First-principles data

crystal  symmetry  method  remark  result  lab value
BiCoO(PO4)  P2_1/c  r2SCAN+U and HSE06  -  ε_inf 3.69; ionic dielectric constant ε_ion 9.78; n 1.92; refractive index anisotropy (Δn) 0.058; electronic zero-frequency reflectivity R(0) 0.099; high-frequency polarizability α∞ 11.6 Å³ per formula unit  -
Sr2CaSnSe4  P2/m  r2SCAN and r2SCAN+rVV10  -  ε_inf 6.46; ionic dielectric constant ε_ion 16.0; n 2.54; refractive index anisotropy (Δn) 0.103; electronic zero-frequency reflectivity R(0) 0.189; high-frequency polarizability α∞ 35.2 Å³ per formula unit  -
BaCuInF7  C2/c  r2SCAN and HSE06  -  ε_inf 2.34; ionic dielectric constant ε_ion 6.31; n 1.53; refractive index anisotropy (Δn) 0.064; electronic zero-frequency reflectivity R(0) 0.044; high-frequency polarizability α∞ 10.5 Å³ per formula unit  -
MgAl2O4 spinel  Fd-3m  r²SCAN  -  ε_inf 2.88  electronic permittivity = 2.95 (square of refractive index, labelled sodium D line)
BiNbO4 (bismuth niobate)  P-1  r²SCAN  -  ε_inf 5.74; frequency of the lowest-lying optic mode at the zone centre 48 cm^-1; highest optical phonon frequency for q → 0 including the nonanalytic term 885 cm^-1  -
HgBeS2  I-42d  HSE06  -  ε_inf 6.28; n 2.51; refractive index anisotropy (Δn) 0.127; electronic zero-frequency reflectivity R(0) 0.185; high-frequency polarizability α∞ 11.7 Å³ per formula unit  -
SrB2Se6  Cmc2_1  r2SCAN and r2SCAN+rVV10  -  ε_inf 5.65; ionic dielectric constant ε_ion 3.13; n 2.38; refractive index anisotropy (Δn) 0.389; electronic zero-frequency reflectivity R(0) 0.166; high-frequency polarizability α∞ 32.0 Å³ per formula unit  -
Ba2GaSbO  P21/m  HSE06  -  ε_inf 9.30; n 3.05; refractive index anisotropy (Δn) 0.686; electronic zero-frequency reflectivity R(0) 0.256; high-frequency polarizability α∞ 26.2 Å³ per formula unit  -
Li4Ni3Sn3Sb2O16  Cm  HSE06, on the structure from r2SCAN+U  -  ε_inf 3.71  -
BaAu2GeSe2S2  C2  r2SCAN and r2SCAN+rVV10  -  ε_inf 6.81; ionic dielectric constant ε_ion 5.36; n 2.61; refractive index anisotropy (Δn) 0.313; electronic zero-frequency reflectivity R(0) 0.199; high-frequency polarizability α∞ 32.8 Å³ per formula unit  -
MgSiF6 (magnesium hexafluorosilicate)  R-3  r²SCAN  -  ε_inf 1.89; ionic dielectric constant ε_ion 2.47; n 1.37; refractive index anisotropy (Δn) 0.001; electronic zero-frequency reflectivity R(0) 0.025; high-frequency polarizability α∞ 4.90 Å³ per formula unit  -
Sr4SeS3  C2/m  HSE06  -  ε_inf 4.33; n 2.08; refractive index anisotropy (Δn) 0.001; electronic zero-frequency reflectivity R(0) 0.123; high-frequency polarizability α∞ 28.1 Å³ per formula unit  -
Zn3BeO4  I-42m  r²SCAN  -  ε_inf 3.89; ionic dielectric constant ε_ion 4.81; n 1.97; refractive index anisotropy (Δn) 0.001; electronic zero-frequency reflectivity R(0) 0.107; high-frequency polarizability α∞ 9.66 Å³ per formula unit  -
TaVO4  P2/c  HSE06  -  ε_inf 4.98; n 2.23; refractive index anisotropy (Δn) 0.062; electronic zero-frequency reflectivity R(0) 0.145; high-frequency polarizability α∞ 8.94 Å³ per formula unit  -
RhTiF6  P-1  HSE06  -  ε_inf 3.00; n 1.73; refractive index anisotropy (Δn) 0.070; electronic zero-frequency reflectivity R(0) 0.072; high-frequency polarizability α∞ 10.1 Å³ per formula unit  -
YGaO3  C2/c  HSE06  -  ε_inf 3.42; n 1.85; refractive index anisotropy (Δn) 0.061; electronic zero-frequency reflectivity R(0) 0.089; high-frequency polarizability α∞ 7.10 Å³ per formula unit  -
BaSr(SO4)2  P-3m1  r²SCAN  has imaginary modes  ε_inf 2.36; n 1.54; refractive index anisotropy (Δn) 0.010; electronic zero-frequency reflectivity R(0) 0.045; high-frequency polarizability α∞ 15.1 Å³ per formula unit; maximum polar LO phonon wavenumber 1198 cm^-1  -
ZnTiSiO5  Cc  r²SCAN  -  ε_inf 3.88; ionic dielectric constant ε_ion 10.1; n 1.97; refractive index anisotropy (Δn) 0.080; electronic zero-frequency reflectivity R(0) 0.107; high-frequency polarizability α∞ 11.0 Å³ per formula unit  -